DFT-PBEsol run on LaNi2In2B (P4/mmm) finished: volume = 17.1 Å³/atom
DFT (r2SCAN) run on Sr3RuO6 (R-3, #148) (remark: without LO-TO splitting) finished: top zone-centre optical mode = 684 cm^-1
DFT (r2SCAN) run on SrAu2Sn (Pnma) finished: computed electronic band gap = 0.00 eV
DFT (r2SCAN) run on Sc2Ta3C4 (C2/m) finished: Drude plasma energy ħΩ_p = 3.61 eV, Fermi velocity vF (rms) = 4.47 ×10⁵ m/s, ρλ = 18.1 ×10⁻¹⁶ Ω m², minimum plasma frequency = 2.93 eV, maximum plasma energy ħω_p = 4.10 eV, ρ0λ along the best axis = 14.6 ×10⁻¹⁶ Ω m²
DFT (r2SCAN) run on Ti15TaN16S8 (P3m1, #156) finished: bulk modulus B0 = 182 GPa
DFT-PBEsol run on InGaSTe2 (Cc, #9) (remark: doubtful) finished: ε∞ (isotropic average) = 8.896, static refractive index n(0) averaged over directions = 2.983
r2SCAN+rVV10 run on Cu2Al2Te3Se (C2, #5), at 600 K finished: frequency at 50% cumulative lattice thermal conductivity for 100 nm grains = 43 cm^-1, frequency at 90% cumulative lattice thermal conductivity for 100 nm grains = 96 cm^-1
DFT (r2SCAN) run on Sc3O (P6_322, #182) finished: ΔEf = -1.57 eV/atom